DFT results

orthorhombic potassium thiocyanate was studied in r2SCAN, where its electronic band gap at the r2SCAN level without SOC equals 4.51 eV.